crystal, space group, method, theoretical minimum vertical gap between the valence and conduction bands [eV]
ScInO₃, #161, HSE06, 4.44